Computed values

compound & space group & method & modulus of elasticity in shear [GPa] & Young modulus [GPa] & Poisson's ratio σ & ρ [g/cm3] & bulk modulus [GPa] & universal elastic anisotropy index \\
\hline
Ag1 Hf1 Zr1 & I4mm & DFT (r2SCAN) & 50.1 & 131 & 0.31 & 10 & 114 & 0.77 \\
Cu1 Ru2 Sc3 & P4/mmm & DFT (r2SCAN) & 55.4 & 145 & 0.31 & 6.70 & 126 & 0.18 \\